CoPd6Pt [C2/m]
functional: r2SCAN
calculated band gap in the presence of spin-orbit coupling: 0.00 eV

HfPt6Zn5 [#65]
functional: r2SCAN
calculated band gap in the presence of spin-orbit coupling: 0.00 eV

SbAs2 [C2/m]
functional: HSE06
calculated band gap in the presence of spin-orbit coupling: 0.00 eV

BaAu2SbAs [P21/m]
functional: r2SCAN+rVV10
calculated band gap in the presence of spin-orbit coupling: 0.00 eV

Sn5AsSe4 [I4/m]
functional: r2SCAN+rVV10
calculated band gap in the presence of spin-orbit coupling: 0.00 eV

Mg6Pd5HfBr36 [#150]
functional: HSE06
calculated band gap in the presence of spin-orbit coupling: 1.89 eV

EuB2S4 [P21/c]
functional: HSE06
calculated band gap in the presence of spin-orbit coupling: 2.68 eV

Ag2CuSb [P4/mmm]
functional: HSE06
calculated band gap in the presence of spin-orbit coupling: 0.00 eV

Co5PdPt6 [#65]
functional: r2SCAN
calculated band gap in the presence of spin-orbit coupling: 0.00 eV

ScHfC [#59]
functional: r2SCAN
calculated band gap in the presence of spin-orbit coupling: 0.00 eV

ZnSi0.25Ge0.75N2 [#33], randomly substituted solid solution
functional: HSE06
calculated band gap in the presence of spin-orbit coupling: 3.68 eV
calculated band gap bowing parameter: 0.30 eV

Cu6ZrWS8 [#216]
functional: HSE06
calculated band gap in the presence of spin-orbit coupling: 2.13 eV

Ba2MgOsO6 [#225]
functional: r2SCAN
calculated band gap in the presence of spin-orbit coupling: 0.00 eV

VNi4Ir [#63]
functional: r2SCAN
calculated band gap in the presence of spin-orbit coupling: 0.00 eV

Mg0.5Ca0.5CN2 [#166], randomly substituted solid solution
functional: HSE06
calculated band gap in the presence of spin-orbit coupling: 5.01 eV
smallest direct gap among the calculated k-points: 5.74 eV
calculated band gap bowing parameter: 0.69 eV

HgZnTe (Hg fraction 0.257) [#216], randomly substituted solid solution
functional: HSE06
calculated band gap in the presence of spin-orbit coupling: 1.31 eV
calculated band gap bowing parameter: 0.64 eV

Sr5CdNb36O96 [#5]
functional: HSE06
calculated band gap in the presence of spin-orbit coupling: 3.40 eV

Ba4Sn3VO12 [#139]
functional: HSE06
calculated band gap in the presence of spin-orbit coupling: 2.85 eV

Ba6SbI5 [#12]
functional: r2SCAN+rVV10
calculated band gap in the presence of spin-orbit coupling: 0.00 eV

BiNiON [#129]
functional: r2SCAN
calculated band gap in the presence of spin-orbit coupling: 0.00 eV

Tl4Ce3NpS8 [#166]
functional: r2SCAN+rVV10
calculated band gap in the presence of spin-orbit coupling: 0.72 eV

HfZnIn [#187]
functional: r2SCAN
calculated band gap in the presence of spin-orbit coupling: 0.00 eV

Ge0.881Si0.119O2 [#136], randomly substituted solid solution
functional: HSE06
calculated band gap in the presence of spin-orbit coupling: 4.04 eV
calculated band gap bowing parameter: 1.59 eV

FeTa4S8 [#194]
functional: r2SCAN
calculated band gap in the presence of spin-orbit coupling: 0.00 eV